* lithium yttrium iridium iodide (Li<sub>3</sub>Y<sub>4</sub>Ir<sub>2</sub>I<sub>6</sub>) (Pm, No. 6): r²SCAN+rVV10 plasma frequency anisotropy ω<sub>p</sub>,mid/ω<sub>p</sub>,min 8.3
* potassium zirconium selenide (KZrSe<sub>2</sub>) (P6<sub>3</sub>/mmc, No. 194): r²SCAN+rVV10 plasma frequency anisotropy ω<sub>p</sub>,mid/ω<sub>p</sub>,min 10.0